Simulation summary

r2SCAN+rVV10 run on BiBa₆Te₂I₃ (space group C2/m, No. 12) finished: minimum Ba–Bi interatomic distance = 3.42 angstrom, minimum Ba–Te interatomic distance = 3.44 angstrom, minimum Ba–I interatomic distance = 3.59 angstrom